First-principles data

| Compound | Symmetry | Theory | Result |
|---|---|---|---|
| LaCo5Si3 | Cmcm | DFT (r2SCAN) | formation energy relative to the convex hull 20 meV/atom; energy of cohesion 5.08 eV/atom; density of states at the Fermi energy 0.40 per eV per atom; unenhanced Sommerfeld coefficient γ 8.37 mJ/(mol K²); mass per unit volume 6.80 g/cm3 |
| VRh2Pt4 | No. 12 | DFT (r2SCAN) | formation energy relative to the convex hull 50 meV/atom; energy of cohesion 5.77 eV/atom; density of states at the Fermi energy 0.97 per eV per atom; unenhanced Sommerfeld coefficient γ 16.03 mJ/(mol K²); mass per unit volume 17.01 g/cm3; cohesive energy with SOC 5.41 eV/atom |
| Ti5Fe4In | No. 123 | DFT (r2SCAN) | formation energy relative to the convex hull 29 meV/atom; energy of cohesion 4.65 eV/atom; density of states at the Fermi energy 0.71 per eV per atom; unenhanced Sommerfeld coefficient γ 16.7 mJ/(mol K²); mass per unit volume 6.52 g/cm3 |
| YMg10Ag2 | No. 69 | DFT (r2SCAN) | formation energy relative to the convex hull 19 meV/atom; energy of cohesion 2.17 eV/atom; density of states at the Fermi energy 0.50 per eV per atom; unenhanced Sommerfeld coefficient γ 15.3 mJ/(mol K²); mass per unit volume 3.17 g/cm3 |
| Ag2AlCr2S6 | No. 12 | DFT (r2SCAN) | formation energy relative to the convex hull 87 meV/atom; energy of cohesion 3.85 eV/atom; density of states at the Fermi energy 0.08 per eV per atom; unenhanced Sommerfeld coefficient γ 2.0 mJ/(mol K²); mass per unit volume 4.00 g/cm3 |
| Y2Ni5Ga4 | Fmmm | DFT (r2SCAN) | formation energy relative to the convex hull 74 meV/atom; energy of cohesion 4.42 eV/atom; density of states at the Fermi energy 0.59 per eV per atom; unenhanced Sommerfeld coefficient γ 15.2 mJ/(mol K²); mass per unit volume 7.22 g/cm3 |
| Ta2Co5ZnB2 | No. 127 | DFT (r2SCAN) | formation energy relative to the convex hull 43 meV/atom; energy of cohesion 5.68 eV/atom; density of states at the Fermi energy 0.50 per eV per atom; unenhanced Sommerfeld coefficient γ 11.7 mJ/(mol K²); mass per unit volume 11.36 g/cm3; ΔHf (incl. SOC) -0.339 eV/atom |
| NiPd5Au2 | No. 55 | DFT (r2SCAN) | formation energy relative to the convex hull 24 meV/atom; energy of cohesion 4.04 eV/atom; density of states at the Fermi energy 0.63 per eV per atom; unenhanced Sommerfeld coefficient γ 11.84 mJ/(mol K²); mass per unit volume 13.47 g/cm3; ΔHf (incl. SOC) -0.051 eV/atom |
| epsilon-Hf3N2 | - | DFT (r2SCAN) | formation energy relative to the convex hull 0.0 meV/atom; energy of cohesion 7.34 eV/atom; density of states at the Fermi energy 0.25 per eV per atom; unenhanced Sommerfeld coefficient γ 2.95 mJ/(mol K²); mass per unit volume 13.5 g/cm3; ΔHf (incl. SOC) -1.608 eV/atom |
| FeCo2AlC | No. 123 | DFT (r2SCAN) | formation energy relative to the convex hull 256 meV/atom; energy of cohesion 5.12 eV/atom; density of states at the Fermi energy 0.32 per eV per atom; unenhanced Sommerfeld coefficient γ 3.80 mJ/(mol K²); mass per unit volume 6.82 g/cm3 |
| Ba2GaSnS5 | No. 36 | r2SCAN+rVV10 | formation energy relative to the convex hull 65 meV/atom; energy of cohesion 4.42 eV/atom; density of states at the Fermi energy 0.32 per eV per atom; unenhanced Sommerfeld coefficient γ 6.75 mJ/(mol K²); mass per unit volume 4.49 g/cm3; ΔHf (incl. SOC) -1.487 eV/atom |
| Ca2Pd3CuSn4 | No. 115 | DFT (r2SCAN) | formation energy relative to the convex hull 40 meV/atom; energy of cohesion 3.93 eV/atom; density of states at the Fermi energy 0.41 per eV per atom; unenhanced Sommerfeld coefficient γ 9.6 mJ/(mol K²); mass per unit volume 7.06 g/cm3; ΔHf (incl. SOC) -0.590 eV/atom |